Q: What does r2SCAN give for the (100) surface of Cu3AsS4 (space group P-43m) (slab: large)?
A: The r²SCAN ΔE_ads(Cl) is 0.08 eV.